First-principles data

Q: What does r2SCAN give for Sc2RuSn in No. 225?
A: The volume of the unit cell (Z = 4) is 306.4 Å³.

Q: What does PBE+D3 give for ZnGa2Te4 in Fmm2?
A: The volume of the unit cell is 843.6 Å³ and the number of atoms in the cell is 28.

Task: estimate the LDA result for Rb2NaRhBr6 in No. 164.
Answer: volume of the unit cell 296.0 Å³, number of atoms in the cell 10 and volume per atom 29.60 Å³

Task: estimate the r2SCAN result for KNbSe3 in No. 221.
Answer: volume of the unit cell (Z = 1) 132.4 Å³ and volume per atom 26.48 Å³

Task: estimate the TM result for BaAl2Ga2 in No. 139.
Answer: volume of the unit cell (10 atoms) 216.6 Å³

Q: What does r2SCAN give for Na4BiIn3O8 in R-3m?
A: The volume of the unit cell (hexagonal axes, Z = 3) is 626.4 Å³.

Q: What does r2SCAN give for ScCo2Pt in P4mm?
A: The volume of the unit cell is 293.0 Å³ and the number of atoms in the cell is 20.

Task: estimate the r2SCAN+rVV10 result for Na2Si3O7 in Cmc21.
Answer: volume of the unit cell (Z = 4) 650.9 Å³

Q: What does HSE06 give for In5Sn in No. 12?
A: The volume of the unit cell (Z = 2) is 321.7 Å³ and the volume per atom is 26.81 Å³.

Task: estimate the SevenNet-0 (machine-learned potential) result for Cu2SiO4 in No. 141.
Answer: volume of the unit cell 310.4 Å³, number of atoms in the cell 28 and volume per atom 11.08 Å³

Q: What does r2SCAN+rVV10 give for Li8BaAu in No. 164?
A: The volume of the unit cell is 235.0 Å³ and the number of formula units Z is 1.

Task: estimate the r2SCAN+rVV10 result for InAlSe2 in No. 15.
Answer: volume of the unit cell 1781 Å³ and number of formula units Z 16